Formula & Space group & Theory & Result \\
\hline
CoBiSb & Pmn21 & r²SCAN & shear modulus 53.9 GPa; Young's modulus 136 GPa; Poisson ratio 0.26; density 10 g/cm³; hydrostatic bulk modulus 93.9 GPa; universal anisotropy index 1.7 \\
monoclinic MgCrF$_4$ & No. 15 & HSE & calculated least direct gap 4.75 eV \\